Task: estimate the PET-OMat-S (machine-learned potential) result for InGaAl2B2As6 (Pm).
Answer: conventional cell volume 251.1 Å³ and number of formula units Z 1

Task: estimate the r²SCAN result for hexagonal Zr-Ni-Sn compound Zr₆NiSn₂ (P6̄2m).
Answer: cell volume 193.7 Å³ and number of atoms in the cell 9

Q: What does r²SCAN give for monoclinic Ge₃Sn₃Pb₂ (C2)?
A: The volume of the conventional unit cell (16 atoms) is 509.3 Å³.

Q: What does rVV10 give for Ba4Ag3Ge20 (Pm-3n)?
A: The unit-cell volume (Z = 2) is 1366 Å³.

Task: estimate the SevenNet-0 (machine-learned potential) result for tetragonal La-Ir-In compound LaIrIn₃ (I4mm).
Answer: unit cell volume (Z = 2) 253.1 Å³ and volume per atom 25.31 Å³

Task: estimate the MACE-MPA-0 (machine-learned potential) result for cubic V-Mn-Fe-Mg compound VMnFeMg (F4̄3m).
Answer: volume of the conventional unit cell (16 atoms) 210.1 Å³

Task: estimate the r²SCAN result for cubic Zr-Zn compound Zr₃Zn (Pm3̄n).
Answer: volume of the unit cell 165.1 Å³, number of atoms in the cell 8 and volume per atom 20.64 Å³

Q: What does GFN1-xTB (tight binding) give for monoclinic zirconium tantalum sulfide Zr₃TaS₈ (P2/m) (remark: doubtful: it relaxed to a cell whose proportions differ from the given one's by over 8%)?
A: The unit-cell volume (Z = 1) is 238.0 Å³ and the volume per atom is 19.84 Å³.

Q: What does r²SCAN give for tetragonal Sr-Pt-Ag-Bi compound Sr₂Pt₄AgBi₃ (P4̄m2)?
A: The cell volume V (10 atoms) is 246.3 Å³.

Task: estimate the r2SCAN+D3(BJ) result for monoclinic molybdenum(IV) selenide (MoSe₂) (P2₁/m).
Answer: volume of the conventional unit cell (Z = 4) 250.9 Å³

Task: estimate the GGA-PBEsol result for monoclinic CoRu₃Ge₂Si₂ (Pm).
Answer: unit cell volume (Z = 1) 108.0 Å³ and volume per atom 13.50 Å³

Task: estimate the r²SCAN result for tetragonal La-Mg-Ga compound LaMg₄Ga₂ (P4₂/mnm).
Answer: unit-cell volume (14 atoms) 318.9 Å³ and volume per atom 22.78 Å³

Q: What does MS-PBEl give for tetragonal Zr-Zn compound Zr₅Zn (P4/mmm)?
A: The unit-cell volume is 130.7 Å³ and the number of atoms in the cell is 6.

Task: estimate the LDA result for RbLi2SbBr6 (R-3).
Answer: unit cell volume (hexagonal axes, 30 atoms) 939.1 Å³

Task: estimate the GGA-PBEsol result for tetragonal tungsten molybdenum nitride WMoN (I4̄m2).
Answer: unit cell volume (Z = 4) 142.0 Å³

Q: What does PET-OMAD-S (machine-learned potential) give for Mg2Zn3Te5 (I-4m2)?
A: The volume of the unit cell is 601.0 Å³ and the number of atoms in the cell is 20.

Q: What does r2SCAN+rVV10 give for Rb2CaUS4 (P2/m)?
A: The unit cell volume (Z = 1) is 222.6 Å³.

Q: What does HISS+SOC give for monoclinic cadmium mercury zinc sulfide CdHg₂ZnS₄ (Cm)?
A: The unit cell volume is 377.6 Å³, the number of atoms in the cell is 16 and the volume per atom is 23.60 Å³.

Task: estimate the r2SCAN+U result for monoclinic iron difluoride (FeF₂) (C2/m).
Answer: unit cell volume 218.9 Å³ and number of formula units Z 6

Q: What does PET-OMat-S (machine-learned potential) give for orthorhombic CoNiGeSi (Pmn2₁)?
A: The cell volume (Z = 2) is 101.5 Å³.

Q: What does HSE give for BaHfV2O8 (P-3m1)?
A: The volume of the conventional unit cell is 198.8 Å³ and the number of formula units Z is 1.

Task: estimate the r²SCAN result for orthorhombic magnesium diazide (Mg(N₃)₂) (Ama2).
Answer: cell volume 559.4 Å³, number of formula units Z 4 and volume per atom 19.98 Å³

Task: estimate the r2SCAN+rVV10 result for monoclinic rubidium chromium hydride RbCrH₄ (C2/m).
Answer: volume of the conventional unit cell 537.5 Å³, number of atoms in the cell 36 and volume per atom 14.93 Å³

Q: What does r²SCAN give for tetragonal trimagnesium dibismuthide (Mg₃Bi₂) (P4₂/nmc)?
A: The volume of the conventional unit cell (10 atoms) is 312.8 Å³.

Task: estimate the r²SCAN result for TlBiO4 (Fdd2).
Answer: conventional cell volume (Z = 8) 681.1 Å³

Task: estimate the r2SCAN+U result for Cs3FeF5 (C2/m).
Answer: volume of the unit cell (36 atoms) 800.3 Å³

Q: What does r²SCAN give for triclinic La-Ir-Zn compound La₂₇Ir₁₇Zn (P1)?
A: The volume of the unit cell (Z = 1) is 1210 Å³.

Q: What does GGA-PBE give for B2 MoW (Pm-3m)?
A: The volume of the conventional unit cell is 31.96 Å³ and the number of atoms in the cell is 2.

Q: What does r2SCAN+SOC give for tetragonal Pd-Ag-Ga compound Pd₂AgGa (P4/mmm)?
A: The volume of the conventional unit cell is 60.78 Å³ and the number of formula units Z is 1.

Q: What does GGA-PBEsol give for tetragonal AgBCl₄ (I4̄)?
A: The unit-cell volume is 293.0 Å³ and the number of formula units Z is 2.

Task: estimate the r²SCAN result for D022-TiNi₃.
Answer: cell volume (Z = 2) 91.80 Å³

Task: estimate the LDA result for tetragonal elemental silicon (Si) (I4/mmm).
Answer: volume of the conventional unit cell 28.26 Å³ and number of atoms in the cell 2